Simulation summary

r²SCAN predicts that BiZnF6 [R-3] has a size of the Zn NMR quadrupolar coupling CQ of 1.76 MHz, a maximum zinc nuclear quadrupole resonance (NQR) frequency of 0.527 MHz, a F-site Vzz of 15.2 ×10²¹ V/m² and a F quadrupolar asymmetry parameter ηQ of 0.14.
r²SCAN gives orthorhombic RhFe5Hf6 [Immm] a magnetic moment per atom of 0.00 μB per atom.
r²SCAN predicts that orthorhombic LaBS3 [Pna2_1] has a calculated volume deformation potential of the minimum direct band gap of 0.46 eV and a bulk modulus under hydrostatic loading of 54.1 GPa.
r²SCAN gives tetragonal Ga2ZnCu9 [P4/mmm] a modulus of elasticity in shear of 46.6 GPa, an elastic modulus of 127 GPa, a ν of 0.36, a mass density of 8.91 g cm⁻³, a bulk modulus under hydrostatic loading of 149 GPa and a universal anisotropy index A^U of 3.4.
r²SCAN+rVV10 predicts that rhombohedral AuBiSeS [R3m] has an Au–S nearest-neighbor distance of 2.26 Å, an Au–Se nearest-neighbor distance of 2.39 Å and a Bi–S nearest-neighbor distance of 2.82 Å.
r²SCAN+rVV10 with HSE06 band edges predicts that a MgCu2(100) [Fd-3m] contact to InGaN2(010) [Pmc2_1] [wurtzite (10-10)] (remark: this method failed a lab check: a barrier's change between two metals on one substrate) has an electron Schottky barrier of 0.29 eV and a hole Schottky barrier of 1.31 eV.
r²SCAN predicts that an orthorhombic GaNiY(001) slab [Pnma] (outermost layer Y, subsurface NiGa) has a work function φ of 3.00 eV.
r²SCAN predicts that orthorhombic MgLa2Ca [Immm] has a number of 5d electrons per lanthanum atom in filled states of 2.7, an EF-referenced center of mass of the occupied La 5d partial DOS of -0.82 eV, a number of 4f electrons per lanthanum atom in filled states of 0.1 and an EF-referenced center of mass of the occupied La 4f partial DOS of -0.54 eV.
r²SCAN+SOC predicts that tetragonal Ti4HfN5 [I4/mmm] (remark: doubtful: it includes the strain energy of another functional's geometry) has a ΔEf of -1.92 eV per atom.
r²SCAN+rVV10 shifted to the HSE06 gap gives RbSrZnBr5 [C2/c] a refractive index at 589 nm nearly normal to the bc plane of 1.73, a n (E ∥ b, λ = 589 nm) of 1.74 and an index of refraction at 589 nm for light polarized 7° from the c-axis of 1.74.
r²SCAN gives a self-trapped electron polaron in monoclinic iridium diphosphide [P2_1/c] (remark: no self-trapped carrier was found) an EST of 0.00 eV.
GGA-PBEsol predicts that CrB-type niobium monoboride (biaxially strained by +2% in the (010) plane) has a R(589 nm) of 52.58 %, an optical constant n at 589 nm of 3.215, an extinction coefficient at 589 nm of 3.059, an optical constant n at 193 nm of 1.937 and an extinction coefficient at 193 nm of 2.498.
a model fitted to full electron-phonon transport (PBEsol, on bands fitted to HSE06's, with spin-orbit coupling) gives Cu2ZnHfTe4 [P-42m] (carriers: holes) a maximum p-type power factor (direction-averaged, from a model fitted to full matrix elements) of 14 μW/(cm K²).
r²SCAN predicts that orthorhombic HfIn2TeO8 [Cmmm] has a number of 5s electrons per indium atom in filled states of 0.5, a normalized first moment of the occupied In 5s projected density of states about the VBM of -4.98 eV, a number of 5p electrons per indium atom in filled states of 0.7, a normalized first moment of the occupied In 5p projected density of states about the VBM of -3.41 eV, a number of 5d electrons per hafnium atom in filled states of 1.6 and a normalized first moment of the occupied Hf 5d projected density of states about the VBM of -3.15 eV.
r²SCAN predicts that monoclinic Cu2Pt8Sb [C2/m] has an imaginary part of the interband dielectric function at 0.5 eV of 120, an imaginary part of the interband dielectric function at 0.75 eV of 87, an imaginary part of the interband dielectric function at 1 eV of 63, an imaginary part of the interband dielectric function at 1.25 eV of 47, an imaginary part of the interband dielectric function at 1.5 eV of 38 and an imaginary part of the interband dielectric function at 2 eV of 25.
r²SCAN+rVV10 with HSE06 band edges gives a S-on-As antisite defect in orthorhombic cesium tetrathioarsenate [Pnma] an emission FWHM at 300 K for hole capture in charge state 0 of 0.52 eV.
r²SCAN predicts that monoclinic Rh2Hf8O [C2/m] has a 5d-projected local density of states at the Fermi level per eV per hafnium atom of 0.84, a 4d-projected local density of states at the Fermi level per eV per rhodium atom of 0.38 and a 2p-projected local density of states at the Fermi level per eV per oxygen atom of 0.055.
HSE06+BSE predicts that monoclinic GaKSe2 [C2/c] (biaxially strained by +2.4% in the (001) plane) has a binding energy Eb of the lowest-energy direct exciton of 0.839 eV and an index of refraction at 589 nm (excitons included) of 2.404.
r²SCAN+rVV10 gives a film of TaSi2(0001) [P6_422] on BaMg2Sb2(0001) [P-3m1] (remark: this method failed a lab check: work of separation) a work of separation of 1.70 J/m^2.
r²SCAN gives a B2 AlPt(110) slab (film thickness 4.3 Å) an average nearest-neighbor distance of 2.596 Å, a film thickness (nucleus to nucleus) of 2.103 Å and a min. internuclear distance of 2.596 Å.
r²SCAN+SOC gives HfZrCo2Sb2 [Pm] a magnitude of the valence-band spin splitting of 0.00 meV, a valence-band spin-splitting coefficient α of 0.08 eV Å, a conduction-band spin splitting of 0.00 meV and a spin-splitting parameter α of the conduction band of 0.05 eV Å.
r²SCAN+rVV10 gives hexagonal In2EuAs2 [P6_3/mmc] a 5d-projected local density of states at the Fermi level per eV per europium atom of 0.018, a 4f-projected local density of states at the Fermi level per eV per europium atom of 0.028, a 5s-projected local density of states at the Fermi level per eV per indium atom of 0.010, a 5p-projected local density of states at the Fermi level per eV per indium atom of 0.003, a 4s-projected local density of states at the Fermi level per eV per arsenic atom of 0.003 and a 4p-projected local density of states at the Fermi level per eV per arsenic atom of 0.010.
PBEsol+DMFT predicts that tetragonal PdCoZr4 [P4/mmm] has a calculated band gap of 0.00 eV.
r²SCAN+rVV10 predicts that C15H11FN2O3S [P-1] has an O–S nearest-neighbor distance of 1.43 Å.
r²SCAN with HSE06 band edges predicts that a Ti substitutional on Ta in cubic NbTaCu6Se8 [F-43m] (at the chemical potential limit most favorable to the defect) (remark: further charges may be stable) has an E_f(q = -1, EF = E_VBM) of 0.82 eV.
r²SCAN+SOC gives electrons in the conduction band of monoclinic SrBa2B2S6 [C2/m] a thermopower S with 1e+18 carriers/cm³ at 900 K of -687 μV K⁻¹, a thermopower S with 1e+19 carriers/cm³ at 900 K of -489 μV K⁻¹, a thermopower S with 1e+20 carriers/cm³ at 900 K of -298 μV K⁻¹ and a thermopower S with 1e+21 carriers/cm³ at 900 K of -132 μV K⁻¹.
r²SCAN with HSE06 band edges gives a Gd substitutional on Hf in tetragonal TiHf3O8 [I-42m] (on the 2a site, fractional coordinates 0, 0, 0) a number of unpaired non-4f electrons (q = +1) of 0.00, a number of unpaired non-4f electrons (q = 0) of 1 and a number of unpaired non-4f electrons (q = -1) of 0.00.
r²SCAN+rVV10 predicts that glassy aluminum yttrium silicon oxide (Y/(Al+Y+Si) = 0.24, Si/(Al+Y+Si) = 0.22) (remark: a learned potential made the glass; this method failed its lab check; its conductivities tend to be low) has an Allen–Feldman thermal conductivity κAF at 300 K of 0.980 W/(m K) and a coefficient of thermal diffusivity at 300 K of 0.444 mm²/s.
r²SCAN predicts that cubic Ru2CsO6 [Fd-3m] has a bulk modulus of 131 GPa.
r²SCAN+rVV10 gives orthorhombic ThLa2Se5 [Pnma] an energy above the convex hull of 0.0 meV per atom, a cohesion energy of 5.82 eV per atom, a mass density of 6.93 g cm⁻³ and an energy of formation including the spin-orbit interaction of -2.277 eV per atom.
HSE predicts that a F substitutional on O in aragonite (calcium carbonate) (multiplicity 4, Wyckoff letter c, fractional position 0.1, 0.25, 0.58) (remark: further charges may be stable) has a charge-state transition level (1+/1-) referenced to the VBM of 3.32 eV and a charge-state transition level (1+/1-) under the CBM of 2.90 eV.
r²SCAN+SOC predicts that tetragonal Zn2Rh4FeGe [P4/mmm] has a spin contribution to the magnetization of 0.50 T.